DFT results

crystal & symmetry & theory & result \\
\hline
Cu2HfTa2WO11 & C2/c & r2SCAN+U & shear modulus 62 GPa; Young's modulus 168 GPa \\
BaCa3Pd & I4mm & r2SCAN+rVV10 & interband ε2 (0.5 eV) 65; interband ε2 (0.75 eV) 47; interband ε2 (1 eV) 28; interband ε2 (1.25 eV) 20; interband ε2 (1.5 eV) 13; interband ε2 (2 eV) 7.6 \\
Ba2CuF6 & Cmce & r²SCAN & energy above hull 0.0 meV/atom; cohesive energy 4.91 eV/atom; density 5.51 g/cm³ \\
Cs5Th4Ir12Si8B4 & Cmmm & r2SCAN+rVV10 & shear modulus 17 GPa; Young's modulus 42 GPa \\
Cd4SSe3 & Pm & HISS & volume 27.6 Å³/atom \\
IrPt2Ni & Pmmm & PET-OMat-S (machine-learned potential) & lowest optical phonon at the zone centre (negative if imaginary) 89.46 cm⁻¹ \\
La4As3F & Cmmm & r2SCAN+rVV10 & interband ε2 (3 eV) 6.6; interband ε2 (5 eV) 6.3 \\
AgTa3O8 & Ibam & r²SCAN & electronic permittivity by r2SCAN 5.78 \\